Sm(IO₃)₃ (P2₁/c), native O interstitial | DD-RSH-CAM (remark: 4f levels left out) | transition level above valence band (+2/0) 2.74 eV | transition level below conduction band (+2/0) 3.72 eV | transition level above valence band (0/-1) 3.52 eV | transition level below conduction band (0/-1) 2.94 eV | transition level above valence band (-1/-2) 4.12 eV | transition level below conduction band (-1/-2) 2.34 eV
Hf₂SnC (R-3m) | r2SCAN meta-GGA | interband ε2 (3 eV) 14 | interband ε2 (5 eV) 11
Mg₃Pd₃Ga₂ (Cmcm) | r2SCAN meta-GGA | electrons per atom (filled shells, Pd 4d) 9.5 | band centre from the Fermi level (filled shells, Pd 4d) -3.46 eV | electrons per atom (filled shells, Ga 4s) 1.4 | band centre from the Fermi level (filled shells, Ga 4s) -6.59 eV | electrons per atom (filled shells, Ga 4p) 2.7 | band centre from the Fermi level (filled shells, Ga 4p) -3.15 eV
W2C (Pbcn), (010) surface, ending in W2C over W2C | r2SCAN meta-GGA | outer atoms move out from slab middle (W) -0.24 Å | outer atoms move out from slab middle (C) 0.10 Å
SrUBr₆ (C2/c) | r2SCAN+rVV10 shifted to the HSE06 gap | onset of direct absorption at 1 per μm 3.09 eV | calculated onset above band gap 0.01 eV | onset of direct absorption at 10 per μm 5.05 eV | direct absorption at 589 nm 0.00 per μm | efficiency of an ideal solar cell 0.5 μm thick by direct absorption 0.8 %
ScTiSnC (P63mc) | r2SCAN meta-GGA | interband ε2 (3 eV) 12 | interband ε2 (5 eV) 9.1
ordered ZnSnSb₀.₅P₁.₅(100) slab (C2), outermost layer half a plane of SbP, subsurface Sn, from the bulk band edges | HSE06 hybrid DFT | surface electron affinity 4.15 eV
Sc9Mg3O2 (P-3m1) | r2SCAN meta-GGA | elastic constant (C11) 151 GPa | elastic constant (C12) 39.1 GPa | elastic constant (C13) 27.8 GPa | elastic constant (C33) 162 GPa | elastic constant (C44) 42.4 GPa | elastic constant (C14) -15.0 GPa
NiRuRh₆ (P4/mmm) | r2SCAN meta-GGA | plasma frequency 5.44 eV | rms Fermi velocity 3.84 ×10⁵ m/s | resistivity times mean free path 7.14 ×10⁻¹⁶ Ω m² | lowest plasma frequency 5.04 eV | highest plasma frequency 5.62 eV | resistivity times mean free path along best axis 6.69 ×10⁻¹⁶ Ω m²
K4PoSe (P4/mmm) | r2SCAN+rVV10 | calculated band gap 1.97 eV
K₈Sb₂Po (Immm) | r2SCAN shifted to the HSE06 gap+SOC | calculated onset above band gap 0.17 eV | onset of direct absorption at 10 per μm 2.07 eV | direct absorption at 589 nm 10 per μm | efficiency of an ideal solar cell 0.5 μm thick by direct absorption 25.7 %
TaFeAs (Pnma) | r2SCAN meta-GGA | shear modulus 82 GPa
TiV(PO₄)₂ (P1) | r2SCAN+U | mean Bader charge (Ti) 2.37 e | mean Bader charge (V) 1.78 e | mean Bader charge (P) 3.91 e | mean Bader charge (O) -1.50 e
LiCo2GaO4 (I-42m) | WC (remark: doubtful: it includes the strain energy of another functional's geometry) | formation energy -1.34 eV per atom
CaMg(AsO₄)F (C2/c), F vacancy | r2SCAN with HSE06 band edges | transition level above valence band (+1/-1) 4.11 eV | transition level below conduction band (+1/-1) 2.20 eV
Ba₂ScNbO₆ (Amm2), under biaxial strain of -4.5% in the (010) plane, other dimensions fixed | DFT (PBEsol) (remark: doubtful) | mean electronic relative permittivity 5.417 | long-wavelength refractive index (mean over directions) 2.328
Hf₂Pd₂InBi (I-42d) | r2SCAN meta-GGA | electrons per atom (filled shells, Hf 5d) 2.8 | band centre from the valence band top (filled shells, Hf 5d) -2.33 eV | electrons per atom (filled shells, Pd 4d) 9.1 | band centre from the valence band top (filled shells, Pd 4d) -4.11 eV | electrons per atom (filled shells, In 5s) 1.1 | band centre from the valence band top (filled shells, In 5s) -5.97 eV
Fr₂Rh₃S₄ (Fmmm) | r2SCAN+rVV10 | hole mass (along b) 1.5 m_e | hole mass (along a) 1.8 m_e | hole mass (along c) 23 m_e
Sr₄V₂O₉ (P-3c1) | r2SCAN meta-GGA | volume 14.2 Å³ per atom
Ca₄Ru (Pm-3m) | PET-OMat-S (machine-learned potential) (remark: without LO-TO splitting) | highest zone-center phonon 200 cm⁻¹
ordered Sc₀.₅Al₀.₅N (Pmc2₁) | r2SCAN meta-GGA | field gradient Vzz (Sc) 2.90 ×10²¹ V/m² | field gradient's asymmetry (Sc) 0.96 | quadrupole coupling size (Sc) 15.4 MHz | highest NQR line (Sc) 2.98 MHz | field gradient Vzz (Al) 0.73 ×10²¹ V/m² | field gradient's asymmetry (Al) 0.89
ZrRhIn (P-62m) | r2SCAN meta-GGA | mean Bader charge (Zr) 1.56 e | mean Bader charge (Rh) -1.48 e | mean Bader charge (In) -0.08 e
K₂AuSbCl₆ (P1) | HSE06 hybrid DFT | calculated band gap 3.79 eV
HfAl₄C₄ (P-3m1), conduction electrons | r2SCAN+SOC (remark: The undoped crystal's own electrons and holes change the coefficient by 10 μV/K or more up to 10²⁰ per cm³ at 300 K, up to 10²¹ at 600 K and up to 10²¹ at 900 K, and the second set's often at heavier doping and lower temperature too. Those values, of which some even have their sign reversed, hang on the overlap, and on giving electrons and holes the same relaxation time. r2SCAN can close a real gap) | Seebeck coefficient at 300 K (doping 1e+18 per cm³) 1 μV/K | Seebeck coefficient at 300 K (doping 1e+19 per cm³) 1 μV/K | Seebeck coefficient at 300 K (doping 1e+21 per cm³) -7 μV/K